DFT results

With vdW-DF, we obtain for Ir2PdPtO8 (Immm) (remark: doubtful: the cell and its end members may not have kept one structure) a formation energy referenced to the Cmmm phases of IrPdO4 and IrPtO4 of -2.250 meV/atom.